Q: What does r2SCAN meta-GGA give for rhombohedral NaHfON (space group R3m)?
A: The volume of the conventional unit cell (hexagonal axes, Z = 3) is 150.4 Å³ and the volume per atom is 12.53 Å³.

Task: estimate the SCAN result for tetragonal HfAu (space group P4/mmm).
Answer: volume of the conventional unit cell 36.81 Å³ and number of formula units Z 1